Pt4Te4SSe3 (Cm) by r2SCAN+rVV10 -> unit cell volume 548.4 Å³, number of formula units Z 2
In2GaBSb4 (Pmm2) by DFT-PBEsol -> unit cell volume 227.0 Å³, number of formula units Z 1
gallium(III) oxide (R3̄) by DFT (LDA) -> unit-cell volume (hexagonal axes, 30 atoms) 296.6 Å³
B2 TlTm by DFT (r2SCAN) -> cell volume V (2 atoms) 51.80 Å³
Bi2V3S6 (P63/mcm) by DFT (r2SCAN) -> cell volume V (Z = 2) 463.3 Å³
SnTe₃Th (P2₁/m) by r2SCAN+rVV10 -> cell volume (10 atoms) 338.3 Å³, volume per atom 33.83 Å³
ordered CdS₀.₈Se₀.₂ (I4/m) by DFT (r2SCAN) -> conventional cell volume 417.7 Å³, number of atoms in the cell 20
Fe₃₁IrPd₃₂ (I4/mmm) by DFT (r2SCAN) -> unit cell volume 1759 Å³, number of atoms in the cell 128, volume per atom 13.74 Å³
Zr4Si2CN (P-3m1) by hybrid DFT (HSE06) -> conventional cell volume 124.9 Å³, number of formula units Z 1, volume per atom 15.61 Å³
Sr6Cd2As2S5 (R-3m) by DFT (r2SCAN) -> unit-cell volume (hexagonal axes, 45 atoms) 1220 Å³
NbO₄Ti (Pmn2₁) by DFT-PBEsol -> unit cell volume (12 atoms) 132.2 Å³
Ni₂SbSn₂ (P2₁/m) by DFT (r2SCAN) -> cell volume (Z = 2) 188.3 Å³